{"formula": "Hg3Te4Tl2", "sg": "C2/c", "xc": "r2SCAN+rVV10", "E_hull [meV/atom]": 0.0, "E_coh [eV/atom]": 2.12, "density [g/cm3]": 8.72, "spin-orbit-corrected formation energy per atom [eV/atom]": -0.221}
{"formula": "LaNi2SbSn", "sg": "P4/nmm", "xc": "r²SCAN", "La-site V_zz [×10²¹ V/m²]": 3.42, "asymmetry parameter η of the La EFG tensor": 0.00, "absolute value of the nuclear quadrupole coupling constant of lanthanum [MHz]": 17.0, "highest nuclear quadrupole resonance frequency of lanthanum [MHz]": 3.65, "Sn-site V_zz [×10²¹ V/m²]": -14.5, "asymmetry parameter η of the Sn EFG tensor": 0.00}
{"formula": "Hf2PdTa", "sg": "P4/mmm", "xc": "r²SCAN", "reflectance at 450 nm [%]": 52, "reflectance at 550 nm [%]": 63, "reflectance at 633 nm [%]": 64, "reflectance at 650 nm [%]": 65}
{"formula": "CaLaNi2Si4", "sg": "Amm2", "xc": "r²SCAN", "shear modulus [GPa]": 64.9, "Young's modulus of elasticity [GPa]": 162, "Poisson coefficient": 0.25, "density [g/cm3]": 4.88, "modulus of hydrostatic compression [GPa]": 106, "universal anisotropy index A^U": 0.24}
{"formula": "Au3In2Sn2", "sg": "C2/m", "xc": "r²SCAN", "5d orbital population per Au atom (occupied states)": 9.6, "E_F-referenced center of mass of the occupied Au 5d partial DOS [eV]": -4.99, "5s orbital population per In atom (occupied states)": 1.4, "E_F-referenced center of mass of the occupied In 5s partial DOS [eV]": -5.19, "5p orbital population per In atom (occupied states)": 1.9, "E_F-referenced center of mass of the occupied In 5p partial DOS [eV]": -3.73}
{"formula": "O5SiSrTi", "sg": "C2/c", "xc": "r²SCAN", "B/G ratio": 2.31, "speed of sound (longitudinal) [km s⁻¹]": 7.29, "S-wave velocity V_S [km s⁻¹]": 3.82, "v_m [km s⁻¹]": 4.27, "T_Debye [K]": 553, "κ_ph,min [W m⁻¹ K⁻¹]": 1.6}
{"formula": "stannite-type CZGeSe", "case": "lithium-for-zinc substitution", "xc": "r2SCAN with HSE06 band edges", "(0/-1) thermodynamic transition level above the valence band edge [eV]": 0.04, "(0/-1) thermodynamic transition level below the conduction band edge [eV]": 0.76}
{"formula": "Ca3CoMnO6", "sg": "C2/c", "xc": "r2SCAN+U", "formation enthalpy [eV/atom]": -2.6}
{"formula": "C13H10Cl2O3", "sg": "P-1", "xc": "HSE", "calculated direct gap E_g^dir [eV]": 3.85, "calculated band gap in the presence of spin-orbit coupling [eV]": 3.84}
{"formula": "AgCuGa2STe3", "sg": "Cm", "case": "biaxially strained by +1.5% in the (001) plane", "xc": "r²SCAN", "maximum distance from Cu to its first-shell neighbors [Å]": 2.276, "(001) out-of-plane strain [%]": -1.819}
{"formula": "Mo3N4Nb3", "sg": "P4mm", "xc": "AM05", "DOS near E_F (about ±0.2 eV) [states/eV per atom]": 0.389}
{"formula": "LiN8Ti4V3", "sg": "R-3m", "case": "double counting: fixed, bands: r2scan, kelvin: 600", "xc": "r2SCAN+DMFT at 600 K with a fixed double counting, paramagnetic", "DMFT bandgap E_g in the PM phase [eV]": 0.0, "maximum persistent local magnetic moment along one axis in the paramagnetic state (DMFT) [μ_B]": 0.68, "largest equal-time local moment ⟨m_z²⟩^(1/2) from dynamical mean-field theory (DMFT) [μ_B]": 1.84}
{"formula": "CoV5", "sg": "P2/m", "xc": "HSEsol", "calculated electronic band gap [eV]": 0.0}
{"formula": "glassy Si0.33S0.67", "xc": "r2SCAN+rVV10", "remark": "a learned potential made the glass", "density [g/cm3]": 1.765, "Young's modulus of elasticity [GPa]": 11.112, "CN_avg": 2.660, "bond length (mean) [Å]": 2.138, "ΔE_form [eV/atom]": -0.600}
{"formula": "GdO8RbSe2", "sg": "C2/m", "xc": "r²SCAN", "4p orbital population per Rb atom (occupied states)": 6.0, "occupied Rb 4p band centre relative to the VBM [eV]": -7.67, "5d orbital population per Gd atom (occupied states)": 1.1, "occupied Gd 5d band centre relative to the VBM [eV]": -3.03, "4f orbital population per Gd atom (occupied states)": 7.1, "occupied Gd 4f band centre relative to the VBM [eV]": -2.06}
{"formula": "Ba3CaO9Ru2(01-12)", "sg": "P-3m1", "case": "top layer a half-occupied layer of O, then BaRu", "xc": "r²SCAN", "occupied surface-state energy referenced to the valence band top [eV]": 0.85, "direction-averaged surface stress (tensile positive) [N/m]": 0.3}